With r2SCAN+rVV10, we obtain for monoclinic InBrF2 [Cc, monoclinic] a magnetic moment of 0.00 μB per formula unit.

With r2SCAN, we obtain for Mg2MnRh3 [Cmmm] a magnetic moment of 0.00 μB per formula unit.

With r2SCAN+U, we obtain for orthorhombic MgCoCrO4 [Imma, orthorhombic] a magnetic moment of 0.00 μB per formula unit.

Calculations on NaBiMnO4 [P4/nmm] with r2SCAN+U (remark: the magnetic order is undecided) yield a magnetic moment of 3.00 μB per formula unit.

With r2SCAN, we obtain for rhombohedral aluminium monoxycarbide (Al2CO) [R-3m, rhombohedral] a magnetic moment of 0.00 μB per formula unit.

With optB86b-vdW, we obtain for C14 HfMn2 a magnetic moment of 1.05 μB per formula unit.

Calculations on tetragonal CdSnSb2 [I-42d, tetragonal] with r2SCAN yield a magnetic moment of 0.00 μB per formula unit.

Calculations on AuF3 [P212121] with r2SCAN+rVV10 yield a magnetic moment of 0.00 μB per formula unit.